TmLaO3 (#62), Tm self-interstitial (Tm_i)
functional: r²SCAN with HSE06 band edges
remark: 4f levels left out
transition level above valence band (+3/+2): 4.63 eV
transition level below conduction band (+3/+2): 1.81 eV
transition level above valence band (+2/+1): 4.89 eV
transition level below conduction band (+2/+1): 1.56 eV
transition level above valence band (+1/0): 5.04 eV
transition level below conduction band (+1/0): 1.41 eV